First-principles data

- potassium calcium bromide KCaBr<sub>3</sub> (#63), -2.25% (001) biaxial strain, out-of-plane dimension fixed: HSE06+BSE binding energy E<sub>bind</sub> of the lowest momentum-direct exciton 0.826 eV, first bright exciton energy E<sub>X</sub> 4.964 eV, index of refraction at 589 nm (excitons included) 1.925